Computed values

tetragonal Ag4Pt5 in I4/m was studied in EAM (force field), where its unit cell volume (Z = 2) equals 282.7 Å³ and its volume per atom equals 15.71 Å³.
Within r2SCAN+U, monoclinic CoF8Y2 in C2/m is found to have a unit cell volume of 290.0 Å³, a number of formula units Z of 2 and a volume per atom of 13.18 Å³.
hexagonal CsO2Rb in P-62m was studied in r2SCAN+rVV10, where its unit cell volume equals 265.7 Å³ and its number of formula units Z equals 3.
Within r2SCAN+rVV10, rhombohedral Na4PmTe8Tm3 in R-3m is found to have a unit cell volume (hexagonal axes) of 1479 Å³ and a number of formula units Z of 3.
Within hybrid DFT (HSE06), rhombohedral Ba3OS4Ti in R3m is found to have a unit cell volume (hexagonal axes, Z = 3) of 799.1 Å³.
Within hybrid DFT (HSE06), tetragonal GeHg2P4Sn in I-4 is found to have a unit cell volume of 381.3 Å³ and a number of formula units Z of 2.
Within DFT (r2SCAN), tetragonal AgBS2 in I-42d is found to have a unit cell volume (Z = 4) of 258.2 Å³.
rhombohedral BaH2Ni3O10V2 in R-3m was studied in r2SCAN+U, where its unit cell volume (hexagonal axes) equals 625.9 Å³, its number of atoms in the cell equals 54 and its volume per atom equals 11.59 Å³.
monoclinic GeSi2Sn in Cc was studied in r2SCAN+rVV10, where its unit cell volume equals 380.2 Å³, its number of formula units Z equals 4 and its volume per atom equals 23.76 Å³.
Within PET-OMat-S (machine-learned potential), RuBC in P63mc is found to have a unit cell volume of 51.05 Å³ and a number of atoms in the cell of 6.
Within DFT (r2SCAN), cubic InO3W in Pm-3m is found to have a unit cell volume (Z = 1) of 62.75 Å³ and a volume per atom of 12.55 Å³.
Within PET-OMat-S (machine-learned potential), MoAl3 in I4/mmm is found to have a unit cell volume of 121.5 Å³ and a number of atoms in the cell of 8.
Within r2SCAN+rVV10, Rb2TlCaCl5 in P4/mmm is found to have a unit cell volume of 305.7 Å³, a number of atoms in the cell of 9 and a volume per atom of 33.97 Å³.
Within DFT (LDA), monoclinic ORb2SSeZn2 in Cm is found to have a unit cell volume (Z = 2) of 301.8 Å³ and a volume per atom of 21.56 Å³.
Within GFN1-xTB (tight binding), tetragonal NV2 in P42/mnm is found to have a unit cell volume (6 atoms) of 62.53 Å³.
Within hybrid DFT (HSE06), monoclinic AuCl2INaRb3 in Pm is found to have a unit cell volume (Z = 1) of 307.0 Å³.